First-principles data

PbFCl-type CaClH by r2SCAN + SOC => valence-band spin-splitting energy 0.00 meV, VB spin-splitting coefficient α 0.00 eV Å, conduction-band spin splitting Δc 0.00 meV, CB spin-splitting coefficient α 0.00 eV Å
Mg2SiTe4 (space group I-42m) by r2SCAN + SOC => valence-band spin-splitting energy 49 meV, VB spin-splitting coefficient α 0.36 eV Å, conduction-band spin splitting Δc 0.00 meV, CB spin-splitting coefficient α 0.07 eV Å
Br5Na4Tl (space group Immm) by r2SCAN + SOC => valence-band spin-splitting energy 0.00 meV, VB spin-splitting coefficient α 0.00 eV Å, conduction-band spin splitting Δc 0.00 meV, CB spin-splitting coefficient α 0.00 eV Å
ClF2H3K6 (space group C2/m) by r2SCAN + SOC => valence-band spin-splitting energy 0.00 meV, VB spin-splitting coefficient α 0.00 eV Å, conduction-band spin splitting Δc 0.00 meV, CB spin-splitting coefficient α 0.00 eV Å